First-principles data

Measurements on CeAl2 (Fd-3m) find an ordered moment of 0.89 μB (for Ce, maximum value in modulated-moment structure). Within LAK, C15 cerium dialuminide is found to have a spin moment of Ce of 0.97 μB.